Q: What does DFT-PBEsol give for orthorhombic FeMnNiPt (space group Pmmm) (remark: not the ground state)?
A: The unit cell volume is 48.23 Å³ and the number of formula units Z is 1.

Q: What does DFT-PBEsol give for tetragonal C5Co2Ti5Zn (space group P4/mmm)?
A: The unit cell volume (13 atoms) is 134.7 Å³.

Task: estimate the BEEF-vdW result for monoclinic SeTeV (space group C2/m) (remark: doubtful).
Answer: conventional cell volume (Z = 4) 297.1 Å³

Task: estimate the r2SCAN+rVV10 result for GeS (space group Cmc21).
Answer: volume of the conventional unit cell 164.4 Å³, number of atoms in the cell 8 and volume per atom 20.55 Å³

Q: What does DFT-r2SCAN give for RbGdF4 (space group P4/mmm)?
A: The volume of the conventional unit cell is 100.5 Å³ and the number of formula units Z is 1.

Q: What does r2SCAN-L give for orthorhombic Cd2GaLiS2Se2 (space group Fmm2)?
A: The conventional cell volume is 782.1 Å³ and the number of formula units Z is 4.

Task: estimate the DFT-r2SCAN result for hexagonal O4SmV (space group P6_222).
Answer: volume of the unit cell 299.7 Å³ and number of atoms in the cell 18

Task: estimate the DFT (LDA) result for tetragonal GaMgPd2 (space group P4/mmm).
Answer: volume of the conventional unit cell 57.10 Å³, number of formula units Z 1 and volume per atom 14.27 Å³

Task: estimate the DFT-r2SCAN result for tetragonal Ba2NiO4 (space group I4/mmm).
Answer: volume of the unit cell 203.7 Å³ and number of atoms in the cell 14

Task: estimate the PET-MAD-S 1.6+D3(BJ) (machine-learned potential) result for orthorhombic CaMgO2 (space group Pmmn).
Answer: unit-cell volume 91.14 Å³ and number of formula units Z 2

Task: estimate the DFT-r2SCAN result for tetragonal AgCuPd2 (space group P4/mmm).
Answer: cell volume V 58.72 Å³ and number of formula units Z 1

Q: What does DFT-r2SCAN give for triclinic Be35NbO36 (space group P1)?
A: The unit cell volume is 510.5 Å³ and the number of atoms in the cell is 72.

Q: What does PET-MAD-S 1.6 (machine-learned potential) give for AgPb2GaS4 (space group Pmn21)?
A: The volume of the unit cell is 440.2 Å³, the number of formula units Z is 2 and the volume per atom is 27.51 Å³.

Task: estimate the r2SCAN+rVV10 result for monoclinic CaI6K2Mg (space group Pm).
Answer: volume of the conventional unit cell (10 atoms) 390.1 Å³

Task: estimate the AM05 result for C14 Laves phase Cr2Ti.
Answer: volume of the unit cell 155.6 Å³ and number of atoms in the cell 12

Q: What does DFT-PBEsol give for monoclinic Ag2H2OS (space group Pm)?
A: The volume of the unit cell (6 atoms) is 82.97 Å³.

Q: What does rev-vdW-DF2 give for trigonal AlBN2 (space group P3m1)?
A: The volume of the unit cell (8 atoms) is 63.60 Å³.

Task: estimate the DFT-HSE06 result for delafossite CuO2Rh.
Answer: volume of the unit cell (hexagonal axes) 139.8 Å³ and number of formula units Z 3

Task: estimate the DFT-PBEsol result for Sc3BSn (space group Pm-3m).
Answer: unit cell volume (Z = 1) 97.62 Å³

Q: What does r2SCAN+rVV10 give for monoclinic Bi3InTe4 (space group Pm)?
A: The unit cell volume is 812.9 Å³ and the number of atoms in the cell is 24.

Q: What does DFT-r2SCAN give for monoclinic AlInSc4Se2 (space group P2/m)?
A: The conventional cell volume (8 atoms) is 174.8 Å³ and the volume per atom is 21.85 Å³.

Q: What does DFT-r2SCAN give for monoclinic Cd2Se3TeZn2 (space group C2)?
A: The volume of the conventional unit cell is 432.4 Å³ and the number of formula units Z is 2.

Task: estimate the optB88-vdW result for PdTeO3 (space group P21/m).
Answer: unit cell volume 154.2 Å³, number of atoms in the cell 10 and volume per atom 15.42 Å³

Q: What does DFT-r2SCAN give for RbPrB12 (space group Fm-3m)?
A: The cell volume V (Z = 4) is 592.5 Å³.

Task: estimate the revPBE result for foordite Nb2O6Sn.
Answer: unit cell volume (36 atoms) 496.4 Å³

Task: estimate the DFT-r2SCAN result for monoclinic B2Pt5 (space group C2/c).
Answer: cell volume 375.6 Å³ and number of formula units Z 4

Q: What does DFT-r2SCAN give for tetragonal Hg2PbTe4Zn (space group I-4)?
A: The unit cell volume (Z = 2) is 582.2 Å³.

Q: What does DFT-r2SCAN give for monoclinic AlLiO8W2 (space group P2)?
A: The cell volume is 122.8 Å³ and the number of atoms in the cell is 12.

Task: estimate the DFT-HSE06 result for alpha2-GaTi3.
Answer: cell volume V 129.0 Å³, number of atoms in the cell 8 and volume per atom 16.12 Å³

Task: estimate the MACE-MPA-0 (machine-learned potential) result for rhombohedral Ba4BrHN2 (space group R-3m).
Answer: conventional cell volume (hexagonal axes, 24 atoms) 657.4 Å³

Q: What does MACE-MPA-0 (machine-learned potential) give for cubic NScZr3 (space group Pm-3m)?
A: The unit cell volume is 94.53 Å³ and the number of formula units Z is 1.

Q: What does r2SCAN+rVV10 give for monoclinic CaRbS3Sc (space group P2_1/m)?
A: The unit cell volume (Z = 2) is 282.2 Å³ and the volume per atom is 23.52 Å³.